DFT results

| compound | space group | theory | remark | result |
|---|---|---|---|---|
| NiGaCrO<sub>4</sub> | P4<sub>1</sub>22 | r²SCAN+U | - | cell volume V 283.1 Å³; number of atoms in the cell 28 |
| zinc blende InP | - | GGA-PBEsol | - | unit-cell volume (8 atoms) 202.2 Å³ |
| WMoSe<sub>4</sub> | P-6m2 | GFN1-xTB (tight binding) | - | volume of the unit cell 116.1 Å³; number of formula units Z 1 |
| MnVS<sub>2</sub>Se<sub>2</sub> | P-6m2 | PBE+D3(BJ) | not the ground state | unit-cell volume 103.7 Å³; number of formula units Z 1 |
| Mg<sub>2</sub>NF | R-3m | r²SCAN | - | unit cell volume (hexagonal axes, Z = 3) 131.9 Å³ |
| LaHgF<sub>5</sub> | P-6m2 | r²SCAN | - | unit cell volume 104.0 Å³; number of atoms in the cell 7 |
| CsHgInF<sub>6</sub> | P312 | OFR2 | - | cell volume (Z = 1) 187.8 Å³ |
| BeCu<sub>2</sub>GeS<sub>4</sub> | I-4 | r²SCAN | - | unit cell volume (Z = 2) 274.1 Å³ |
| AlPbTe<sub>3</sub> | P-31m | r²SCAN+rVV10 | - | unit cell volume (Z = 2) 315.3 Å³; volume per atom 31.53 Å³ |
| Ni3Sn4 | R-3m | r²SCAN | - | unit cell volume (hexagonal axes) 382.4 Å³; number of formula units Z 3; volume per atom 18.21 Å³ |
| K<sub>4</sub>Ag<sub>2</sub>Se | I-42d | r²SCAN+rVV10 | - | unit cell volume 976.4 Å³; number of formula units Z 4; volume per atom 34.87 Å³ |
| Si2N2H3Cl13 | P1 | r²SCAN+rVV10 | - | unit cell volume (Z = 1) 464.0 Å³ |
| NbP2 | C2/m | PET-MAD-S 1.6 (machine-learned potential) | - | unit cell volume (Z = 4) 193.3 Å³ |
| Ga<sub>3</sub>Si<sub>5</sub>P<sub>2</sub> | Pmma | GGA-PBEsol | - | unit cell volume 408.0 Å³; number of atoms in the cell 20 |
| MnCdV<sub>2</sub>O<sub>7</sub> | C2 | GGA-PBE | - | volume of the conventional unit cell 299.7 Å³; number of atoms in the cell 22 |
| FrRbAu<sub>2</sub> | Amm2 | r²SCAN | - | unit-cell volume 311.5 Å³; number of formula units Z 2 |